Calculated properties

Task: estimate the r2SCAN+U result for Na3CoF7 (Cm).
Answer: effective density of valence states at 300 K 1.2e+21 per cm³, distance to the next valence band of its spin 0.35 eV and distance to the valence top of the other spin 0.14 eV

Q: What does DFT-r2SCAN give for Eu2ScSbO6 (Fm-3m)?
A: The effective density of valence states at 300 K is 5.5e+21 per cm³ and the distance to the next valence band of its spin is 0.00 eV.

Task: estimate the r2SCAN+U result for MgMnSnF6 (P312).
Answer: effective density of valence states at 300 K 6.9e+19 per cm³, distance to the next valence band of its spin 0.54 eV and distance to the valence top of the other spin 0.75 eV

Task: estimate the DFT-r2SCAN result for Cs2TiF7 (C2/c).
Answer: effective density of valence states at 300 K 1.1e+21 per cm³, distance to the next valence band of its spin 0.00 eV and distance to the valence top of the other spin 0.18 eV

Task: estimate the r2SCAN+U result for NaMgFeF6 (P321).
Answer: effective density of valence states at 300 K 1.9e+21 per cm³, distance to the next valence band of its spin 0.00 eV and distance to the valence top of the other spin 0.83 eV

Task: estimate the DFT-r2SCAN result for Ba2GdNbO6 (Fm-3m).
Answer: effective density of valence states at 300 K 1.5e+20 per cm³, distance to the next valence band of its spin 0.00 eV and distance to the valence top of the other spin 0.14 eV

Task: estimate the DFT-r2SCAN result for Cs2MnFe(CN)6 (Fm-3m).
Answer: effective density of valence states at 300 K 1.5e+21 per cm³, distance to the next valence band of its spin 0.00 eV and distance to the valence top of the other spin 0.84 eV

Task: estimate the r2SCAN+U result for double perovskite Y2CoMnO6.
Answer: effective density of valence states at 300 K 2.1e+20 per cm³, distance to the next valence band of its spin 0.00 eV and distance to the valence top of the other spin 0.02 eV